Computed values

crystal; space group; functional; formation energy per atom [eV per atom]
SnPdRuMn; #119; r2SCAN; -0.34